{"compound": "triclinic ScIn₂YO₆", "space_group": "P1, No. 1", "method": "PBEsol", "conventional cell volume [Å³]": 263.4, "number of formula units Z": 2}
{"compound": "HfTiSi", "space_group": "I4/mmm", "method": "r2SCAN", "conventional cell volume (12 atoms) [Å³]": 204.8}
{"compound": "chalcopyrite CuInS2", "space_group": "I-42d", "method": "PBEsol", "conventional cell volume [Å³]": 332.4, "number of formula units Z": 4, "volume per atom [Å³]": 20.78}
{"compound": "tetragonal YLa₂MgN", "space_group": "P4/mmm, No. 123", "method": "PBEsol", "conventional cell volume (5 atoms) [Å³]": 120.6, "volume per atom [Å³]": 24.12}
{"compound": "orthorhombic Al₄IrCo₃", "space_group": "Pmmm, No. 47", "method": "PBEsol", "conventional cell volume [Å³]": 94.94, "number of atoms in the cell": 8}
{"compound": "Y2TeS", "space_group": "R3m", "method": "PBEsol", "conventional cell volume (hexagonal axes) [Å³]": 287.5, "number of formula units Z": 3, "volume per atom [Å³]": 23.96}
{"compound": "orthorhombic SnPb", "space_group": "Pmna, No. 53", "method": "HISS", "conventional cell volume [Å³]": 299.7, "number of formula units Z": 4, "volume per atom [Å³]": 37.46}
{"compound": "Ag2AlO2", "space_group": "R-3m", "method": "r2SCAN", "conventional cell volume (hexagonal axes) [Å³]": 175.7, "number of formula units Z": 3}